DFT results

r²SCAN with spin–orbit coupling predicts that electrons in the conduction band of triclinic BaAu2GeSeS3 (P1) (remark: The undoped crystal's own electrons and holes change the coefficient by 10 μV/K or more up to 10¹⁸ per cm³ at 900 K, and the second set's often at heavier doping and lower temperature too. Those values hang on the gap, and on giving electrons and holes the same relaxation time. r2SCAN usually makes a gap too narrow. HSE06 gives these bands a gap of 1.44 eV) has a Seebeck coefficient at 900 K and a carrier concentration of 1e+18 cm⁻³ of -561 μV K⁻¹, a Seebeck coefficient at 900 K and a carrier concentration of 1e+19 cm⁻³ of -380 μV K⁻¹, a Seebeck coefficient at 900 K and a carrier concentration of 1e+20 cm⁻³ of -201 μV K⁻¹ and a Seebeck coefficient at 900 K and a carrier concentration of 1e+21 cm⁻³ of -78 μV K⁻¹.

r²SCAN with spin–orbit coupling predicts that hole transport in tetragonal Cu3PS4 (I-42m) (remark: The undoped crystal's own electrons and holes change the coefficient by 10 μV/K or more up to 10¹⁸ per cm³ at 900 K, and the second set's often at heavier doping and lower temperature too. Those values hang on the gap, and on giving electrons and holes the same relaxation time. r2SCAN usually makes a gap too narrow. HSE06 gives these bands a gap of 2.11 eV) has a Seebeck coefficient at 900 K and a carrier concentration of 1e+18 cm⁻³ of 763 μV K⁻¹, a Seebeck coefficient at 900 K and a carrier concentration of 1e+19 cm⁻³ of 626 μV K⁻¹, a Seebeck coefficient at 900 K and a carrier concentration of 1e+20 cm⁻³ of 428 μV K⁻¹ and a Seebeck coefficient at 900 K and a carrier concentration of 1e+21 cm⁻³ of 232 μV K⁻¹.

r²SCAN with spin–orbit coupling predicts that holes in DyBi2O4Cl (P4/mmm) has a Seebeck coefficient at 900 K and a carrier concentration of 1e+18 cm⁻³ of 764 μV K⁻¹, a Seebeck coefficient at 900 K and a carrier concentration of 1e+19 cm⁻³ of 566 μV K⁻¹, a Seebeck coefficient at 900 K and a carrier concentration of 1e+20 cm⁻³ of 370 μV K⁻¹ and a Seebeck coefficient at 900 K and a carrier concentration of 1e+21 cm⁻³ of 189 μV K⁻¹.

HSE06 with spin–orbit coupling gives electrons in the conduction band of rhombohedral InAsF6 (R-3) a Seebeck coefficient at 900 K and a carrier concentration of 1e+18 cm⁻³ of -704 μV K⁻¹, a Seebeck coefficient at 900 K and a carrier concentration of 1e+19 cm⁻³ of -505 μV K⁻¹, a Seebeck coefficient at 900 K and a carrier concentration of 1e+20 cm⁻³ of -310 μV K⁻¹ and a Seebeck coefficient at 900 K and a carrier concentration of 1e+21 cm⁻³ of -133 μV K⁻¹.

HSE06 with spin–orbit coupling gives hole transport in monoclinic Ba2TiS4 (P21/m) a Seebeck coefficient at 900 K and a carrier concentration of 1e+18 cm⁻³ of 741 μV K⁻¹, a Seebeck coefficient at 900 K and a carrier concentration of 1e+19 cm⁻³ of 542 μV K⁻¹, a Seebeck coefficient at 900 K and a carrier concentration of 1e+20 cm⁻³ of 344 μV K⁻¹ and a Seebeck coefficient at 900 K and a carrier concentration of 1e+21 cm⁻³ of 148 μV K⁻¹.

HSE06 with spin–orbit coupling gives holes in TlLuTe2 (R-3m) a Seebeck coefficient at 900 K and a carrier concentration of 1e+18 cm⁻³ of 346 μV K⁻¹, a Seebeck coefficient at 900 K and a carrier concentration of 1e+19 cm⁻³ of 235 μV K⁻¹ and a Seebeck coefficient at 900 K and a carrier concentration of 1e+20 cm⁻³ of 90 μV K⁻¹.

r²SCAN with spin–orbit coupling predicts that electrons in HgCd5O6 (C2/m) (remark: The undoped crystal's own electrons and holes change the coefficient by 10 μV/K or more up to 10²⁰ per cm³ at 300 K, up to 10²⁰ at 600 K and up to 10²⁰ at 900 K, and the second set's often at heavier doping and lower temperature too. Those values, of which some even have their sign reversed, hang on the overlap, and on giving electrons and holes the same relaxation time. r2SCAN can close a real gap) has a Seebeck coefficient at 900 K and a carrier concentration of 1e+18 cm⁻³ of -1 μV K⁻¹, a Seebeck coefficient at 900 K and a carrier concentration of 1e+19 cm⁻³ of -2 μV K⁻¹ and a Seebeck coefficient at 900 K and a carrier concentration of 1e+20 cm⁻³ of -17 μV K⁻¹.

r²SCAN with spin–orbit coupling gives hole transport in rhombohedral Ge4TeSe3 (R3m) (remark: The undoped crystal's own electrons and holes change the coefficient by 10 μV/K or more up to 10¹⁸ per cm³ at 300 K, up to 10¹⁹ at 600 K and up to 10²⁰ at 900 K, and the second set's often at heavier doping and lower temperature too. Those values hang on the gap, and on giving electrons and holes the same relaxation time. r2SCAN usually makes a gap too narrow. HSE06 gives these bands a gap of 0.21 eV) a Seebeck coefficient at 900 K and a carrier concentration of 1e+18 cm⁻³ of 2 μV K⁻¹, a Seebeck coefficient at 900 K and a carrier concentration of 1e+19 cm⁻³ of 46 μV K⁻¹, a Seebeck coefficient at 900 K and a carrier concentration of 1e+20 cm⁻³ of 207 μV K⁻¹ and a Seebeck coefficient at 900 K and a carrier concentration of 1e+21 cm⁻³ of 94 μV K⁻¹.